{"compound": "ScFe₂Si₂", "space_group": "Pbcm", "method": "r²SCAN", "elastic stiffness constant C44 [GPa]": 114, "elastic stiffness constant C55 [GPa]": 77.9, "elastic stiffness constant C66 [GPa]": 120}
{"compound": "La₃Ni₁₃B₂", "space_group": "P6/mmm", "method": "r²SCAN", "bulk elastic modulus [GPa]": 151}